Calculated properties

HfZrCuGe4 (space group Cmcm) by r²SCAN → interband ε2 (3 eV) 20, interband ε2 (5 eV) 13
Ni9SiSb2 (space group P4/mmm) by r²SCAN → interband ε2 (0.5 eV) 31, interband ε2 (0.75 eV) 25, interband ε2 (1 eV) 50, interband ε2 (1.25 eV) 49, interband ε2 (1.5 eV) 46, interband ε2 (2 eV) 21
Sc2HfTiN4 (space group P2/m) by r²SCAN → interband ε2 (3 eV) 2.8, interband ε2 (5 eV) 6.4
Ca2AgAl (space group P4/mmm) by r²SCAN → interband ε2 (3 eV) 8.9, interband ε2 (5 eV) 3.1
NiRhZn (space group P-3m1) by r²SCAN → interband ε2 (0.5 eV) 47, interband ε2 (0.75 eV) 58, interband ε2 (1 eV) 52, interband ε2 (1.25 eV) 44, interband ε2 (1.5 eV) 37, interband ε2 (2 eV) 28
Y2AgGa (space group Fm-3m) by r²SCAN → interband ε2 (0.5 eV) 24, interband ε2 (0.75 eV) 47, interband ε2 (1 eV) 22, interband ε2 (1.25 eV) 20, interband ε2 (1.5 eV) 24, interband ε2 (2 eV) 15
SrYRu2Si2 (space group P4mm) by r²SCAN → interband ε2 (3 eV) 9.5, interband ε2 (5 eV) 7.4
RhPtAg (space group P4/nmm) by r²SCAN → interband ε2 (0.5 eV) 149, interband ε2 (0.75 eV) 91, interband ε2 (1 eV) 65, interband ε2 (1.25 eV) 54, interband ε2 (1.5 eV) 40, interband ε2 (2 eV) 24
MgFe4Al8 (space group I4/mmm) by r²SCAN → interband ε2 (3 eV) 16, interband ε2 (5 eV) 12
Pd2Ag2AuIn2 (space group C2/m) by r²SCAN → interband ε2 (0.5 eV) 72, interband ε2 (0.75 eV) 44, interband ε2 (1 eV) 28, interband ε2 (1.25 eV) 20, interband ε2 (1.5 eV) 15, interband ε2 (2 eV) 9.7
NiRh4Pt4 (space group I4/mmm) by r²SCAN → interband ε2 (0.5 eV) 191, interband ε2 (0.75 eV) 100, interband ε2 (1 eV) 63, interband ε2 (1.25 eV) 50, interband ε2 (1.5 eV) 40, interband ε2 (2 eV) 26
Mg6Ga5 (space group C2/m) by r²SCAN → interband ε2 (3 eV) 9.4, interband ε2 (5 eV) 2.0
RhTe2S6 (space group C2/m) by r2SCAN+rVV10 → interband ε2 (0.5 eV) 9.4, interband ε2 (0.75 eV) 8.4, interband ε2 (1 eV) 6.0, interband ε2 (1.25 eV) 4.6, interband ε2 (1.5 eV) 3.2, interband ε2 (2 eV) 5.6
LiTlTeSe3 (space group Cmcm) by r2SCAN+rVV10 → interband ε2 (3 eV) 13, interband ε2 (5 eV) 6.8
Ba9Pb3N2 (space group P-3m1) by r²SCAN → interband ε2 (3 eV) 12, interband ε2 (5 eV) 4.0
SrZn2AlGe (space group I4mm) by r²SCAN → interband ε2 (0.5 eV) 11, interband ε2 (0.75 eV) 29, interband ε2 (1 eV) 15, interband ε2 (1.25 eV) 17, interband ε2 (1.5 eV) 22, interband ε2 (2 eV) 18
Sr2MgCuZn2 (space group Ibam) by r²SCAN → interband ε2 (0.5 eV) 67, interband ε2 (0.75 eV) 40, interband ε2 (1 eV) 33, interband ε2 (1.25 eV) 26, interband ε2 (1.5 eV) 21, interband ε2 (2 eV) 14
Y6Mg2C (space group C2/m) by r²SCAN → interband ε2 (3 eV) 11, interband ε2 (5 eV) 3.8
ScAuZn2 (space group F-43m) by r²SCAN → interband ε2 (3 eV) 14, interband ε2 (5 eV) 9.5
CsV2TeO8 (space group P-3) by r²SCAN → interband ε2 (3 eV) 1.9, interband ε2 (5 eV) 2.5
Mg2VRh3 (space group P4/mmm) by r²SCAN → interband ε2 (3 eV) 18, interband ε2 (5 eV) 7.3
NaCePdSe3 (space group P21/m) by r2SCAN+rVV10 → interband ε2 (0.5 eV) 6.0, interband ε2 (0.75 eV) 5.6, interband ε2 (1 eV) 7.9, interband ε2 (1.25 eV) 7.2, interband ε2 (1.5 eV) 7.1, interband ε2 (2 eV) 6.5
NiAl (space group Pmmn) by r²SCAN → interband ε2 (0.5 eV) 60, interband ε2 (0.75 eV) 30, interband ε2 (1 eV) 15, interband ε2 (1.25 eV) 12, interband ε2 (1.5 eV) 12, interband ε2 (2 eV) 11
SrScZn4 (space group P6/mmm) by r²SCAN → interband ε2 (0.5 eV) 23, interband ε2 (0.75 eV) 25, interband ε2 (1 eV) 27, interband ε2 (1.25 eV) 19, interband ε2 (1.5 eV) 20, interband ε2 (2 eV) 14